First-principles data

r²SCAN+U+rVV10 predicts that monoclinic Br5 Ca1 Mn1 Rb1 in C2/c, monoclinic has a ΔE_hull of 54 meV per atom and a D_calc of 3.45 g/cm³. r²SCAN+rVV10 shifted to the HSE06 gap gives Cs4PmAc3S8 in R-3m a refractive index at 589 nm (E ⊥ c) of 2.21 and a c-axis refractive index at 589 nm of 2.13. HSE06 + SOC gives hole transport in monoclinic ordered Hf0.5Ti0.5S2 in C2/m, monoclinic an absolute Seebeck coefficient S(T = 300 K) at doping level N = 1e+18 cm⁻³ of 559 μV K⁻¹, an absolute Seebeck coefficient S(T = 300 K) at doping level N = 1e+19 cm⁻³ of 363 μV K⁻¹, an absolute Seebeck coefficient S(T = 300 K) at doping level N = 1e+20 cm⁻³ of 181 μV K⁻¹ and an absolute Seebeck coefficient S(T = 300 K) at doping level N = 1e+21 cm⁻³ of 52 μV K⁻¹. r²SCAN predicts that monoclinic Mn1 Na2 S6 Sc2 in C2/m, monoclinic has a site-projected magnetic moment of Mn of 3.10 μ_B.